formula; space group; theory; remark; result
Hf2ZnH2; I4/mmm; r²SCAN; -; "unit cell volume 122.9 Å³; number of atoms in the cell 10"
Cs2CdSnI6; Fm-3m; PBEsol+D3; -; "volume of the conventional unit cell 1705 Å³; number of formula units Z 4"
Hf6FeSn2; P-62m; r²SCAN; -; volume of the unit cell (9 atoms) 185.3 Å³
IrCuO3; C2/m; SevenNet-l3i5 (machine-learned potential); doubtful: it relaxed to a cell whose proportions differ from the given one's by over 8%; cell volume (Z = 4) 233.4 Å³
AgGaSeS; I212121; PET-MAD-S 1.6 (machine-learned potential); -; "volume of the conventional unit cell 369.3 Å³; number of atoms in the cell 16"
Ca6Ag2Sn7; C2/m; r²SCAN; -; "unit-cell volume 840.9 Å³; number of formula units Z 2; volume per atom 28.03 Å³"
BaNi2F6; P-31m; r²SCAN+U; -; conventional cell volume (9 atoms) 136.7 Å³
MoPt5Si; P4/mmm; r²SCAN; -; volume of the conventional unit cell (Z = 1) 107.9 Å³
Co4GeBi; P-6m2; GGA-PBE; -; "unit cell volume 80.73 Å³; number of atoms in the cell 6"
WTi2VC4; R3m; r²SCAN; -; "unit-cell volume (hexagonal axes, Z = 3) 237.0 Å³; volume per atom 9.873 Å³"
strontium hydride; Fm-3m; GGA-PBE; -; "unit cell volume 201.8 Å³; number of formula units Z 4"
Ba3Sc2ZrS7O2; C2/m; HSE06; -; "unit cell volume 672.2 Å³; number of formula units Z 2; volume per atom 22.41 Å³"
HfNb7C2N6; Pmm2; GGA-PBE; -; "unit cell volume (16 atoms) 176.7 Å³; volume per atom 11.04 Å³"
La3Li2Ga2; C2/m; HSE06; -; cell volume (Z = 2) 374.1 Å³
YZrSe3; P21/m; r²SCAN+SOC; -; "cell volume V (10 atoms) 243.0 Å³; volume per atom 24.30 Å³"
SrZn4Ga2; Cmmm; r²SCAN; -; "unit cell volume (14 atoms) 257.2 Å³; volume per atom 18.37 Å³"